r2SCAN+rVV10 predicts that hexagonal La2Tc2Cl (lanthanum technetium chloride) [P6_3/mmc] has a plasma frequency of 2.00 eV, a r.m.s. Fermi speed of 3.07 ×10⁵ m/s, a λ × ρ0 of 39.4 ×10⁻¹⁶ Ω m², a minimum plasma energy ħω_p of 0.50 eV, a maximum Drude plasma frequency of 2.42 eV and a ρ × λ (best axis) of 27.2 ×10⁻¹⁶ Ω m².